First-principles data

At the DFT-r2SCAN level, Fe12Co3Ni (space group Pm-3m) shows a unit cell volume (Z = 1) of 183.6 Å³ and a volume per atom of 11.47 Å³. According to r2SCAN+rVV10, Cs2Pb2O3 (space group R-3m) has a cell volume (hexagonal axes) of 553.8 Å³ and a number of atoms in the cell of 21. At the r2SCAN+rVV10 level, CuSbF5 (space group C2/c) shows a unit cell volume (28 atoms) of 394.5 Å³. According to vdW-DF2, MnFe5Pt2 (space group Pmmm) (remark: doubtful: it relaxed to a cell whose proportions differ from the given one's by over 8%) has a unit cell volume (Z = 1) of 114.3 Å³ and a volume per atom of 14.29 Å³. At the PET-OMAD-S (machine-learned potential) level, SnCdSeTe (space group P4mm) shows a cell volume V of 108.0 Å³ and a number of atoms in the cell of 4. At the r2SCAN+U level, Na2Li2CoTeO6 (space group C2) shows a unit-cell volume (24 atoms) of 251.3 Å³. At the TPSSh level, Rb2Ag2HfSe4 (space group C222) shows a cell volume V (18 atoms) of 557.5 Å³. At the DFT-PBE level, Ti4Al2CN (space group P-3m1) shows a volume of the unit cell (Z = 1) of 108.9 Å³ and a volume per atom of 13.61 Å³. According to r2SCAN+D3(BJ), Ir4Se3SF4 (space group R3m) has a cell volume (hexagonal axes) of 606.0 Å³ and a number of formula units Z of 3. According to SOGGA, MgHgS2 (space group I-42d) has a unit cell volume of 378.7 Å³ and a number of formula units Z of 4. According to DFT-r2SCAN, HfAuGa (space group P-6m2) has a unit cell volume of 108.7 Å³ and a number of atoms in the cell of 6. At the r2SCAN+rVV10 level, B3 magnesium selenide shows a unit cell volume (8 atoms) of 207.8 Å³. At the DFT-PBE level, AuGaGeTe4 (space group Ama2) shows a volume of the unit cell of 909.9 Å³, a number of formula units Z of 4 and a volume per atom of 32.50 Å³. At the r2SCAN-L level, KHCl2 (space group I4/mcm) shows a volume of the conventional unit cell of 364.6 Å³ and a number of atoms in the cell of 16. At the MACE-MPA-0 (machine-learned potential) level, Pb2TiNbO6 (space group P4/mmm) shows a cell volume V (Z = 1) of 132.9 Å³. According to optB86b-vdW, Tl2AgAuS2 (space group P-1) has a conventional cell volume of 153.6 Å³ and a number of formula units Z of 1. According to DFT (LDA), GeH3BCl5NSi (space group P21/m) has a unit cell volume of 429.4 Å³ and a number of atoms in the cell of 24. At the PET-OMat-S+D3(BJ) (machine-learned potential) level, WMoS3Se (space group P3m1) shows a cell volume V of 108.5 Å³ and a number of atoms in the cell of 6. At the DFT-PBE level, Na3Hg (space group Fm-3m) shows a cell volume V (Z = 4) of 465.1 Å³. According to r2SCAN+D4, La2TeI2 (space group R-3m) has a volume of the unit cell (hexagonal axes, Z = 3) of 588.9 Å³. At the DFT-PBEsol level, NbNiAl2 (space group P4/mmm) shows a volume of the unit cell (4 atoms) of 56.01 Å³ and a volume per atom of 14.00 Å³. At the EAM (force field) level, TiNi5 (space group F-43m) shows a cell volume (Z = 4) of 292.6 Å³. According to DFT-r2SCAN, Sr2Cu4Zn5 (space group C2/m) has a unit-cell volume (Z = 2) of 418.2 Å³ and a volume per atom of 19.01 Å³. According to DFT-PBEsol, Co3Pt2Cu (space group C2/m) has a unit cell volume (12 atoms) of 148.0 Å³ and a volume per atom of 12.33 Å³. At the DFT-r2SCAN level, PdAu6Zn2 (space group C2/m) shows a unit-cell volume of 296.6 Å³ and a number of formula units Z of 2. According to DFT-r2SCAN, TlY2Sc6Se3S9 (space group P-3m1) has a unit cell volume of 550.6 Å³ and a number of formula units Z of 1. At the DFT-HSE06 level, CuNiGe3O8 (space group Cm) shows a unit cell volume of 266.9 Å³ and a number of atoms in the cell of 26. According to DFT-r2SCAN, chalcopyrite LISe has a unit cell volume (16 atoms) of 421.3 Å³. At the PBE+D3(BJ) level, zinc-blende cadmium telluride (space group F-43m) shows a unit cell volume of 277.0 Å³, a number of atoms in the cell of 8 and a volume per atom of 34.62 Å³. At the DFT-PBEsol level, K2Li2HfTe4 (space group C2/m) shows a unit-cell volume (Z = 2) of 521.3 Å³. According to TPSS, TiNbCo6 (space group Fm-3m) has a volume of the conventional unit cell (Z = 4) of 367.5 Å³. At the r2SCAN+U level, potassium chromium(III) sulfate (space group P-3) shows a volume of the unit cell (12 atoms) of 158.0 Å³.